Simulation summary

r²SCAN run on Fe2Pt3Al [Cmmm] finished: single-crystal elastic constant C44 = 95.4 GPa, single-crystal elastic constant C55 = 93.1 GPa, single-crystal elastic constant C66 = 150 GPa
r²SCAN run on Sc7C5 [C2/m] finished: single-crystal elastic constant C11 = 258 GPa, single-crystal elastic constant C12 = 56.7 GPa, single-crystal elastic constant C13 = 88.3 GPa, single-crystal elastic constant C22 = 291 GPa, single-crystal elastic constant C23 = 55.0 GPa, single-crystal elastic constant C33 = 219 GPa
r²SCAN+U run on Sr2ZnFeO6 [Fm-3m] finished: single-crystal elastic constant C11 = 221 GPa, single-crystal elastic constant C12 = 96.6 GPa, single-crystal elastic constant C44 = 71.9 GPa
r²SCAN run on Li2BaMg2Ge2 [R-3m] finished: single-crystal elastic constant C11 = 94.0 GPa, single-crystal elastic constant C12 = 17.4 GPa, single-crystal elastic constant C13 = 11.4 GPa, single-crystal elastic constant C33 = 95.8 GPa, single-crystal elastic constant C44 = 26.0 GPa, single-crystal elastic constant C14 = 4.5 GPa